Calculated properties

| Compound | Symmetry | Method | Volume [Å³ per atom] |
|---|---|---|---|
| La2PtP | R-3m | r2SCAN+rVV10 | 27 |
| trigonal SrCd2O3 | P-3m1, no. 164 | optPBE-vdW | 15 |
| tetragonal Hg5S4Se | I-4, no. 82 | r²SCAN | 27 |
| tetragonal Ca3V2H4Si2O8 | I41/acd, no. 142 | r²SCAN | 11 |